Within PET-OMat-S (machine-learned potential), orthorhombic K₂ZnSe₂ [Ibam] is found to have a unit cell volume of 611.7 Å³, a number of formula units Z of 4 and a volume per atom of 30.58 Å³.
Within MS2, monoclinic NbS₂Cl₂ [C2/m] is found to have a unit cell volume of 479.4 Å³ and a number of atoms in the cell of 20.